Formula & Symmetry & Functional & Result \\
\hline
CaSnSe$_2$ & P4/mmm, No. 123 & PBEsol & unit-cell volume 103.9 Å³; number of formula units Z 1 \\
elemental selenium & C2, No. 5 & LDA & unit-cell volume 138.1 Å³; number of atoms in the cell 6 \\
PdNi$_6$AgIn$_4$ & Pmm2, No. 25 & PBE & unit cell volume (Z = 1) 203.8 Å³ \\
Zr$_3$O$_4$ & P$\bar{4}$m2, No. 115 & r2SCAN & unit-cell volume (Z = 2) 164.5 Å³ \\
Rh$_3$Pt$_3$Au$_2$Zn$_4$ & I4/mmm, No. 139 & HSE06 & unit cell volume (24 atoms) 348.7 Å³ \\
Na$_5$LiO$_6$ & R32, No. 155 & MACE-MPA-0+D3(BJ) (machine-learned potential) & volume of the conventional unit cell (hexagonal axes, 36 atoms) 454.9 Å³; volume per atom 12.64 Å³ \\
K$_2$Rb$_2$SeTe & R3m, No. 160 & r²SCAN+D3(BJ) & volume of the unit cell (hexagonal axes) 786.1 Å³; number of atoms in the cell 18 \\
AuNaS & Cmcm & PET-OMAD-S (machine-learned potential) & unit cell volume 273.0 Å³; number of atoms in the cell 12 \\
BaSrZr$_2$O$_3$N$_2$ & P4/nmm, No. 129 & PBEsol & volume of the unit cell (Z = 2) 281.5 Å³ \\
Ga$_4$AlP$_3$Sb$_2$ & R3m, No. 160 & PET-MAD-S 1.6 (machine-learned potential) & volume of the unit cell (hexagonal axes, 30 atoms) 706.7 Å³ \\
hcp dysprosium & P6$_3$/mmc, No. 194 & revPBE & unit-cell volume 66.00 Å³; number of atoms in the cell 2 \\
MgFeCo$_4$O$_8$ & I$\bar{4}$m2, No. 119 & PBE+U & cell volume (Z = 2) 274.1 Å³; volume per atom 9.790 Å³ \\
W$_2$Co$_5$Ir & Amm2, No. 38 & r2SCAN & conventional cell volume 193.8 Å³; number of atoms in the cell 16 \\
PbLuCuS$_3$ & Cmcm, No. 63 & r2SCAN & unit cell volume 503.5 Å³; number of formula units Z 4 \\
AlGa$_3$PAs$_2$Sb & P1, No. 1 & PET-OMat-S (machine-learned potential) & conventional cell volume 195.5 Å³; number of atoms in the cell 8 \\
InGaAsSb & I2$_1$2$_1$2$_1$, No. 24 & WC & volume of the conventional unit cell 452.5 Å³; number of formula units Z 4; volume per atom 28.28 Å³ \\